1. Mo-Pt compound Mo5Pt4 (I4/mmm, No. 139), (110) surface plane, film 5.9 angstroms in thickness: HISS work function Φ 4.43 eV
2. ScZr2MgN (P4/mmm), +1.6% biaxial strain in the (001) plane: PET-OMat-S (machine-learned potential) (remark: without LO-TO splitting) highest phonon wavenumber at q = 0 (without LO–TO splitting) 519 1/cm
3. strontium lanthanum copper oxide Sr3LaCu4O8 (Pmc2_1, No. 26): r2SCAN shear modulus G 49.4 GPa, modulus of elasticity 129 GPa, Poisson ratio (ν) 0.31, crystallographic density Dx 5.88 g/cm³, bulk modulus under hydrostatic loading 113 GPa, universal anisotropy index A^U 0.32
4. Y-Rh-In compound YRh4In (F-43m, No. 216): r2SCAN (remark: metallic, and in good metals electrons carry most of the heat) K/μ 2.88, longitudinal sound velocity 5.05 km s⁻¹, transverse sound velocity 2.46 km s⁻¹, vm 2.76 km s⁻¹, characteristic Debye temperature Θ 320 K, theoretical minimum κL 0.84 W/m·K
5. ScZr2Bi (Cmcm): r2SCAN with the coupling to phonons electronic specific heat coefficient γ calculated with r2SCAN 13.48 mJ/(mol K²)
6. Ti-In-Sn compound Ti4InSn (C2/m, No. 12): r2SCAN principal EFG component Vzz at the In site 9.69 ×10²¹ V/m², EFG asymmetry parameter η at the In site 0.47, In quadrupolar coupling magnitude 181 MHz, highest nuclear quadrupole resonance frequency of indium 29.6 MHz, principal EFG component Vzz at the Sn site 12.9 ×10²¹ V/m², EFG asymmetry parameter η at the Sn site 0.07
7. monolayer ZrSSe stacked on monolayer WTeS: r2SCAN+rVV10 with HSE06 band edges band offset CBM(ZrSSe) − CBM(WTeS) -0.541 eV
8. MgZrCu2 (Fm-3m): r2SCAN R(450 nm) 46 %, R(550 nm) 45 %, R(633 nm) 46 %, R(650 nm) 47 %